| formula | symmetry | theory | result |
|---|---|---|---|
| orthorhombic barium palladium silicide BaPd$_{2}$Si$_{2}$ | Cmcm, orthorhombic | r2SCAN meta-GGA | number of 5p electrons per barium atom in filled states 6.0; mean energy of the filled barium 5p states measured from the Fermi level -13.90 eV; number of 4d electrons per palladium atom in filled states 9.3; mean energy of the filled palladium 4d states measured from the Fermi level -3.96 eV; number of 3p electrons per silicon atom in filled states 3.1; mean energy of the filled silicon 3p states measured from the Fermi level -3.08 eV |
| monoclinic La$_{6}$Sb$_{2}$Te$_{3}$S | C2/m, monoclinic | r²SCAN+rVV10 | number of 3p electrons per sulfur atom in filled states 4.5; mean energy of the filled sulfur 3p states measured from the Fermi level -4.69 eV |
| trigonal titanium vanadium indium carbide Ti$_{3}$VIn$_{2}$C$_{2}$ | P3m1, trigonal | r2SCAN meta-GGA | number of 5p electrons per indium atom in filled states 2.3; mean energy of the filled indium 5p states measured from the Fermi level -3.09 eV; number of 2p electrons per carbon atom in filled states 3.4; mean energy of the filled carbon 2p states measured from the Fermi level -3.83 eV |
| Sr2Au3Ga4Ge | P-4m2 | r2SCAN meta-GGA | number of 4s electrons per germanium atom in filled states 1.5; mean energy of the filled germanium 4s states measured from the Fermi level -8.25 eV; number of 4p electrons per germanium atom in filled states 2.9; mean energy of the filled germanium 4p states measured from the Fermi level -3.47 eV |
| monoclinic potassium barium zinc selenide K$_{2}$BaZn$_{2}$Se$_{4}$ | C2/m, monoclinic | r²SCAN+rVV10 | number of 3p electrons per potassium atom in filled states 6.0; occupied K 3p band centre relative to the VBM -13.65 eV; number of 5p electrons per barium atom in filled states 6.0; occupied Ba 5p band centre relative to the VBM -12.27 eV; number of 3d electrons per zinc atom in filled states 10; occupied Zn 3d band centre relative to the VBM -6.53 eV |
| Ra2AmNbO6 | Fm-3m | r2SCAN meta-GGA | number of 2p electrons per oxygen atom in filled states 5.0; occupied O 2p band centre relative to the VBM -4.09 eV |
| triclinic magnesium iron chromium oxide Mg$_{3}$FeCr$_{8}$O$_{16}$ | P1, triclinic | r²SCAN+U | number of 3d electrons per iron atom in filled states 6.2; occupied Fe 3d band centre relative to the VBM -3.52 eV; number of 3d electrons per chromium atom in filled states 4.1; occupied Cr 3d band centre relative to the VBM -2.94 eV; number of 2p electrons per oxygen atom in filled states 5.1; occupied O 2p band centre relative to the VBM -4.41 eV |
| cubic YCu$_{6}$O$_{8}$Br | Fm$\bar{3}$m, cubic | r2SCAN meta-GGA | number of 4d electrons per yttrium atom in filled states 1.1; mean energy of the filled yttrium 4d states measured from the Fermi level -4.50 eV; number of 3d electrons per copper atom in filled states 9.2; mean energy of the filled copper 3d states measured from the Fermi level -2.98 eV; number of 4p electrons per bromine atom in filled states 5.7; mean energy of the filled bromine 4p states measured from the Fermi level -2.35 eV |
| tetragonal sodium borohydride (NaBH$_{4}$) | P4$_{2}$/nmc, tetragonal | r2SCAN meta-GGA | number of 2p electrons per boron atom in filled states 2.9; occupied B 2p band centre relative to the VBM -1.14 eV; number of 1s electrons per hydrogen atom in filled states 1.0; occupied H 1s band centre relative to the VBM -2.38 eV |
| Ir2Cd3H12 | P1 | r2SCAN meta-GGA | number of 5d electrons per iridium atom in filled states 8.1; occupied Ir 5d band centre relative to the VBM -2.50 eV; number of 4d electrons per cadmium atom in filled states 10; occupied Cd 4d band centre relative to the VBM -7.71 eV; number of 1s electrons per hydrogen atom in filled states 1.3; occupied H 1s band centre relative to the VBM -3.70 eV |
| Zr3Co2PtAl3 | P-62m | r2SCAN meta-GGA | number of 4d electrons per zirconium atom in filled states 3.1; mean energy of the filled zirconium 4d states measured from the Fermi level -2.18 eV; number of 3d electrons per cobalt atom in filled states 7.8; mean energy of the filled cobalt 3d states measured from the Fermi level -2.02 eV; number of 5d electrons per platinum atom in filled states 9.0; mean energy of the filled platinum 5d states measured from the Fermi level -4.44 eV |
| tetragonal Hf$_{2}$FeCoPt$_{2}$Al$_{2}$ | P$\bar{4}$m2, tetragonal | r2SCAN meta-GGA | number of 5d electrons per platinum atom in filled states 8.8; mean energy of the filled platinum 5d states measured from the Fermi level -4.68 eV; number of 3p electrons per aluminum atom in filled states 2.5; mean energy of the filled aluminum 3p states measured from the Fermi level -3.81 eV |
| monoclinic Ba-Rh-Sn compound Ba$_{3}$Rh$_{2}$Sn$_{4}$ | C2/m, monoclinic | r2SCAN meta-GGA | number of 5p electrons per tin atom in filled states 3.2; mean energy of the filled tin 5p states measured from the Fermi level -2.14 eV |
| tetragonal La-Rh-Bi compound LaRhBi$_{2}$ | P4/nmm, tetragonal | r²SCAN+rVV10 | number of 5d electrons per lanthanum atom in filled states 2.2; number of 4f electrons per lanthanum atom in filled states 0.2; mean energy of the filled lanthanum 4f states measured from the Fermi level -1.74 eV; number of 4d electrons per rhodium atom in filled states 8.4; mean energy of the filled rhodium 4d states measured from the Fermi level -2.53 eV; number of 6s electrons per bismuth atom in filled states 1.7 |
| orthorhombic Sr-Zn-Al compound Sr$_{6}$ZnAl$_{2}$ | Immm, orthorhombic | r2SCAN meta-GGA | number of 3d electrons per zinc atom in filled states 10; mean energy of the filled zinc 3d states measured from the Fermi level -7.02 eV; number of 3p electrons per aluminum atom in filled states 3.2; mean energy of the filled aluminum 3p states measured from the Fermi level -1.10 eV |
| monoclinic EuYSi$_{2}$O$_{7}$ | C2, monoclinic | r2SCAN meta-GGA | number of 5d electrons per europium atom in filled states 1.1; occupied Eu 5d band centre relative to the VBM -2.99 eV; number of 4f electrons per europium atom in filled states 6.2; occupied Eu 4f band centre relative to the VBM -0.85 eV; number of 4d electrons per yttrium atom in filled states 1.1; occupied Y 4d band centre relative to the VBM -2.98 eV |
| tetragonal thallium zinc bromide Tl$_{4}$ZnBr$_{6}$ | P4/mnc, tetragonal | r²SCAN+rVV10 | number of 6s electrons per thallium atom in filled states 1.9; occupied Tl 6s band centre relative to the VBM -3.54 eV; number of 6p electrons per thallium atom in filled states 0.9; number of 3d electrons per zinc atom in filled states 10; occupied Zn 3d band centre relative to the VBM -6.11 eV; number of 4p electrons per bromine atom in filled states 5.4 |
| monoclinic potassium diuranate (K$_{2}$U$_{2}$O$_{7}$) | P2$_{1}$/c, monoclinic | r2SCAN meta-GGA | number of 3p electrons per potassium atom in filled states 6.0; occupied K 3p band centre relative to the VBM -11.65 eV; number of 6d electrons per uranium atom in filled states 1.7; occupied U 6d band centre relative to the VBM -3.40 eV; number of 5f electrons per uranium atom in filled states 2.5; occupied U 5f band centre relative to the VBM -2.02 eV |
| Sr2YPd3Sb4 | P-4m2 | r²SCAN+rVV10 | number of 4d electrons per yttrium atom in filled states 2.1; mean energy of the filled yttrium 4d states measured from the Fermi level -2.17 eV; number of 4d electrons per palladium atom in filled states 9.4; mean energy of the filled palladium 4d states measured from the Fermi level -3.04 eV; number of 5s electrons per antimony atom in filled states 1.7; mean energy of the filled antimony 5s states measured from the Fermi level -9.47 eV |
| Y2NbRu3 | Cmmm | r2SCAN meta-GGA | number of 4d electrons per yttrium atom in filled states 2.1; mean energy of the filled yttrium 4d states measured from the Fermi level -2.23 eV; number of 4d electrons per niobium atom in filled states 3.9; mean energy of the filled niobium 4d states measured from the Fermi level -2.89 eV; number of 4d electrons per ruthenium atom in filled states 7.4; mean energy of the filled ruthenium 4d states measured from the Fermi level -2.17 eV |
| tetragonal Y-Hf-In compound Y$_{4}$HfIn$_{5}$ | P4/mmm, tetragonal | r2SCAN meta-GGA | number of 5p electrons per indium atom in filled states 2.2; mean energy of the filled indium 5p states measured from the Fermi level -2.47 eV |
| orthorhombic lanthanum copper silicide La$_{2}$Cu$_{5}$Si$_{3}$ | Ibam, orthorhombic | r2SCAN meta-GGA | number of 5d electrons per lanthanum atom in filled states 2.4; mean energy of the filled lanthanum 5d states measured from the Fermi level -2.55 eV; number of 4f electrons per lanthanum atom in filled states 0.2; mean energy of the filled lanthanum 4f states measured from the Fermi level -1.99 eV; number of 3d electrons per copper atom in filled states 9.7; mean energy of the filled copper 3d states measured from the Fermi level -3.28 eV |
| PtAu2Sn4 | C2/m | r2SCAN meta-GGA | number of 5d electrons per platinum atom in filled states 9.0; mean energy of the filled platinum 5d states measured from the Fermi level -3.85 eV; number of 5d electrons per gold atom in filled states 9.6; mean energy of the filled gold 5d states measured from the Fermi level -5.15 eV; number of 5s electrons per tin atom in filled states 1.6; mean energy of the filled tin 5s states measured from the Fermi level -7.20 eV |
| hexagonal barium strontium palladium silicide BaSrPd$_{4}$Si$_{2}$ | P$\bar{6}$m2, hexagonal | r2SCAN meta-GGA | number of 5p electrons per barium atom in filled states 6.0; mean energy of the filled barium 5p states measured from the Fermi level -13.89 eV; number of 4d electrons per palladium atom in filled states 9.4; mean energy of the filled palladium 4d states measured from the Fermi level -3.42 eV; number of 3p electrons per silicon atom in filled states 3.1; mean energy of the filled silicon 3p states measured from the Fermi level -3.21 eV |